First-principles data

[PET-OMAD-S (machine-learned potential)] CaB₂C₂ [Pnnm, orthorhombic]: volume of the conventional unit cell (10 atoms) = 108.3 Å³, volume per atom = 10.83 Å³
[SOGGA] CoNiAu2Sn8 [I4/mmm]: volume of the conventional unit cell (Z = 2) = 523.4 Å³
[DFT-PBEsol] FeCo₃Pt₄Ni₆ [Pm, monoclinic]: volume of the conventional unit cell = 170.0 Å³, number of formula units Z = 1, volume per atom = 12.14 Å³
[DFT (r2SCAN)] Sc₁₁Sb₃O₂₄ [P1, triclinic]: volume of the conventional unit cell (Z = 1) = 433.2 Å³
[SevenNet-l3i5 (machine-learned potential)] Nb₃Pd₂ [I4/mmm, tetragonal]: volume of the conventional unit cell (Z = 2) = 169.1 Å³
[rVV10] TaSe₂ [R3̄m, rhombohedral]: volume of the conventional unit cell (hexagonal axes) = 208.6 Å³, number of formula units Z = 3
[PET-OMat-S (machine-learned potential)] AgScS2 [R3m]: volume of the conventional unit cell (hexagonal axes) = 253.5 Å³, number of formula units Z = 3
[PET-MAD-S 1.6 (machine-learned potential)] PtPdNi₂Si₄ [Pm, monoclinic]: volume of the conventional unit cell (Z = 1) = 107.1 Å³